First-principles data

Task: estimate the PBE0 result for Cl on O's site next to interstitial H in monoclinic ZrO2 (P21/c).
Answer: (4+/2+) thermodynamic transition level above the valence band edge 0.77 eV, (2+/0) thermodynamic transition level above the valence band edge 4.20 eV and (0/1-) thermodynamic transition level above the valence band edge 5.33 eV

Q: What does HSE give for Mg on Sc's site in SrCuScS3 (Cmcm)?
A: The (0/1-) thermodynamic transition level above the valence band edge is 0.03 eV and the (0/1-) thermodynamic transition level below the conduction band edge is 1.86 eV.

Q: What does HSE give for Hᵢ in zincblende BeS?
A: The (1+/1-) thermodynamic transition level above the valence band edge is 2.42 eV and the (1+/1-) thermodynamic transition level below the conduction band edge is 1.68 eV.

Q: What does r²SCAN+rVV10 with HSE06 band edges give for Hᵢ in Sr₃SnAs₄ (Pnma)?
A: The (1+/1-) thermodynamic transition level above the valence band edge is 0.48 eV and the (1+/1-) thermodynamic transition level below the conduction band edge is 0.67 eV.

Q: What does HSE give for Hᵢ in Cu₂InAlSe₄ (I4̄)?
A: The (1+/1-) thermodynamic transition level above the valence band edge is 0.98 eV and the (1+/1-) thermodynamic transition level below the conduction band edge is 0.48 eV.

Task: estimate the DD-RSH-CAM result for Cᵢ in HfO₂ (Pca2₁) (remark: further charges may be stable).
Answer: (4+/2+) thermodynamic transition level above the valence band edge 3.41 eV, (4+/2+) thermodynamic transition level below the conduction band edge 3.78 eV, (2+/1+) thermodynamic transition level above the valence band edge 4.02 eV, (2+/1+) thermodynamic transition level below the conduction band edge 3.17 eV, (1+/0) thermodynamic transition level above the valence band edge 4.08 eV and (1+/0) thermodynamic transition level below the conduction band edge 3.11 eV

Q: What does HSE give for Hᵢ in SbAs₃Se₆ (P2₁/m)?
A: The (1+/1-) thermodynamic transition level above the valence band edge is 0.76 eV and the (1+/1-) thermodynamic transition level below the conduction band edge is 0.18 eV.

Q: What does r²SCAN give for Ca_{Ti} in a-Ti₃₃.₃₃O₆₆.₆₇ (arithmetic mean over sites) (remark: the same calculation in HSE06 failed its lab check; a learned potential made the glass)?
A: The (0/1-) thermodynamic transition level above the valence band edge is 1.39 eV, the (1-/2-) thermodynamic transition level above the valence band edge is 0.51 eV and the (0/2-) thermodynamic transition level above the valence band edge is 0.95 eV.

Task: estimate the r²SCAN result for Ta on La's site in amorphous La2Si2O7 (mean over sites) (remark: the same calculation in HSE06 failed its lab check; a learned potential made the glass).
Answer: (2+/1+) thermodynamic transition level above the valence band edge 3.29 eV, (1+/0) thermodynamic transition level above the valence band edge 3.79 eV, (0/1-) thermodynamic transition level above the valence band edge 4.02 eV, (2+/0) thermodynamic transition level above the valence band edge 3.54 eV and (1+/1-) thermodynamic transition level above the valence band edge 3.90 eV

Task: estimate the r²SCAN with HSE06 band edges result for Tl on S's site in TlTaS3 (Pnma) (site 4c at 0.31 0.25 0.5) (remark: further charges may be stable).
Answer: (3+/2+) thermodynamic transition level above the valence band edge 0.64 eV and (3+/2+) thermodynamic transition level below the conduction band edge 0.46 eV

Task: estimate the r²SCAN+rVV10 with HSE06 band edges result for Mo_{As} in InAsS₄ (I4̄).
Answer: (1+/0) thermodynamic transition level above the valence band edge 1.41 eV, (1+/0) thermodynamic transition level below the conduction band edge 1.52 eV, (0/1-) thermodynamic transition level above the valence band edge 2.44 eV and (0/1-) thermodynamic transition level below the conduction band edge 0.50 eV

Task: estimate the HSE result for W_{Ta} in CaAlTaO₅ (C2/c).
Answer: (1+/0) thermodynamic transition level above the valence band edge 3.73 eV, (1+/0) thermodynamic transition level below the conduction band edge 1.82 eV, (0/1-) thermodynamic transition level above the valence band edge 4.47 eV, (0/1-) thermodynamic transition level below the conduction band edge 1.07 eV, (1-/2-) thermodynamic transition level above the valence band edge 5.29 eV and (1-/2-) thermodynamic transition level below the conduction band edge 0.26 eV

Q: What does HSE give for Al on Hf's site next to La on Zr's site in HfZrO4 (Pc) (an ordered alloy) (remark: the host may rearrange around Al_Hf–La_Zr(+1); a lower state of Al_Hf–La_Zr(+1) may be missing; Al_Hf–La_Zr(0) can rearrange into a lower defect; the host may rearrange around Al_Hf–La_Zr(0); Al_Hf–La_Zr can rearrange into a lower defect)?
A: The (1+/0) thermodynamic transition level above the valence band edge is 0.90 eV and the (1+/0) thermodynamic transition level below the conduction band edge is 4.68 eV.

Task: estimate the r²SCAN with HSE06 band edges result for Vac_{Sr} in Sr₂NbN₃ (C2/c) (site (0.24, 0.2, 0.86), multiplicity 8, Wyckoff letter f) (remark: further charges may be stable).
Answer: (0/2-) thermodynamic transition level above the valence band edge 1.13 eV and (0/2-) thermodynamic transition level below the conduction band edge 2.23 eV

Task: estimate the DD-RSH-CAM result for Va_{V} in K₃VO₃S (P2₁/m) (remark: further charges may be stable).
Answer: (1+/0) thermodynamic transition level above the valence band edge 3.40 eV

Q: What does r²SCAN give for the (Ga_{Al}–Vac_{N}) defect complex in AlN (remark: at or just beyond a band edge in HSE06)?
A: The (2-/3-) thermodynamic transition level above the valence band edge is 5.34 eV.

Q: What does HSE give for La_{Hg} in stannite-type Cu₂HgSnTe₄?
A: The (1+/0) thermodynamic transition level above the valence band edge is 0.39 eV and the (1+/0) thermodynamic transition level below the conduction band edge is 0.00 eV.

Task: estimate the DD-RSH-CAM result for Sb on Ge's site in MgGeN2 (Cm) (site 2a at 0.5 0 0.51) (remark: further charges may be stable).
Answer: (1+/0) thermodynamic transition level above the valence band edge 2.99 eV, (1+/0) thermodynamic transition level below the conduction band edge 0.40 eV, (0/1-) thermodynamic transition level above the valence band edge 3.22 eV and (0/1-) thermodynamic transition level below the conduction band edge 0.18 eV

Q: What does r²SCAN with HSE06 band edges give for Sr_{Y} in double perovskite Sr₂YSbO₆?
A: The (0/1-) thermodynamic transition level above the valence band edge is 1.16 eV and the (0/1-) thermodynamic transition level below the conduction band edge is 4.62 eV.

Task: estimate the r²SCAN with HSE06 band edges result for Cd vacancy in stannite Cu2CdGeSe4 (I-42m) (remark: further charges may be stable).
Answer: (0/1-) thermodynamic transition level above the valence band edge 0.05 eV, (0/1-) thermodynamic transition level below the conduction band edge 0.80 eV, (1-/2-) thermodynamic transition level above the valence band edge 0.20 eV and (1-/2-) thermodynamic transition level below the conduction band edge 0.65 eV

Task: estimate the HSE result for Hᵢ in YPSe₃S (P1̄).
Answer: (1+/1-) thermodynamic transition level above the valence band edge 1.61 eV and (1+/1-) thermodynamic transition level below the conduction band edge 0.54 eV

Q: What does HSE give for B_{Si} in β-Si₃N₄?
A: The (0/1-) thermodynamic transition level above the valence band edge is 0.84 eV and the (0/1-) thermodynamic transition level below the conduction band edge is 4.93 eV.

Task: estimate the HSE result for La_{Ba} in Ba₂MgBi₂ (Cmc2₁) (Wyckoff position 4a (0, 0.03, 0)) (remark: further charges may be stable).
Answer: (1+/0) thermodynamic transition level above the valence band edge 0.95 eV and (1+/0) thermodynamic transition level below the conduction band edge 0.00 eV

Task: estimate the HSE result for interstitial Ta in GeTa2O6 (Cc) (remark: further charges may be stable).
Answer: (5+/3+) thermodynamic transition level above the valence band edge 2.05 eV, (5+/3+) thermodynamic transition level below the conduction band edge 1.24 eV, (3+/2+) thermodynamic transition level above the valence band edge 2.40 eV, (3+/2+) thermodynamic transition level below the conduction band edge 0.90 eV, (2+/1+) thermodynamic transition level above the valence band edge 2.72 eV and (2+/1+) thermodynamic transition level below the conduction band edge 0.58 eV

Task: estimate the r²SCAN with HSE06 band edges result for Vac_{P} in CdP₂ (Pna2₁) (Wyckoff position 4a (0.01, 0.73, 0.15)).
Answer: (2-/3-) thermodynamic transition level above the valence band edge 2.05 eV and (2-/3-) thermodynamic transition level below the conduction band edge 0.06 eV

Q: What does HSE give for Ga_{S} in tetragonal AgGaS₂ (remark: further charges may be stable)?
A: The (3+/1+) thermodynamic transition level above the valence band edge is 0.32 eV, the (3+/1+) thermodynamic transition level below the conduction band edge is 1.96 eV, the (1+/0) thermodynamic transition level above the valence band edge is 1.33 eV, the (1+/0) thermodynamic transition level below the conduction band edge is 0.94 eV, the (0/1-) thermodynamic transition level above the valence band edge is 1.78 eV and the (0/1-) thermodynamic transition level below the conduction band edge is 0.50 eV.

Q: What does r²SCAN+rVV10 with HSE06 band edges give for As vacancy in In7AlAs8 (F-43m) (site 16e at 0.88 0.88 0.88) (remark: further charges may be stable)?
A: The (1+/0) thermodynamic transition level above the valence band edge is 0.69 eV and the (1+/0) thermodynamic transition level below the conduction band edge is 0.00 eV.

Q: What does r²SCAN+rVV10 with HSE06 band edges give for Re_{W} in ordered W₀.₅Mo₀.₅S₂ (Amm2)?
A: The (1+/0) thermodynamic transition level above the valence band edge is 1.15 eV, the (1+/0) thermodynamic transition level below the conduction band edge is 0.39 eV, the (0/1-) thermodynamic transition level above the valence band edge is 1.51 eV and the (0/1-) thermodynamic transition level below the conduction band edge is 0.02 eV.

Q: What does HSE give for Srᵢ in Sr₃AlP₃ (Cmce) (remark: further charges may be stable)?
A: The (2+/1+) thermodynamic transition level above the valence band edge is 1.65 eV, the (2+/1+) thermodynamic transition level below the conduction band edge is 0.14 eV, the (1+/0) thermodynamic transition level above the valence band edge is 1.76 eV and the (1+/0) thermodynamic transition level below the conduction band edge is 0.03 eV.

Task: estimate the HSE result for Vac_{Cu} in Cu₆As₄S₉ (P1) (Wyckoff position 1a (0, 0, 0)).
Answer: (0/1-) thermodynamic transition level above the valence band edge 0.04 eV and (0/1-) thermodynamic transition level below the conduction band edge 1.07 eV

Task: estimate the HSE result for Vac_{Al} in Al₅C₃N (P6₃mc) (Wyckoff position 2b at (1/3, 2/3, 0.89)).
Answer: (2-/3-) thermodynamic transition level above the valence band edge 1.14 eV and (2-/3-) thermodynamic transition level below the conduction band edge 0.49 eV

Q: What does r²SCAN+rVV10 with HSE06 band edges give for Eu on Cd's site in Cd2TeSe (P-4m2)?
A: The (1+/0) thermodynamic transition level above the valence band edge is 0.21 eV and the (1+/0) thermodynamic transition level below the conduction band edge is 1.15 eV.